Calculated properties

monoclinic Li2SnO3 (space group #12)
functional: DFT (r2SCAN)
calculated direct band gap: 4.24 eV

triclinic AlSb2Te2Br5 (space group #2)
functional: r2SCAN+D4
calculated direct band gap: 1.68 eV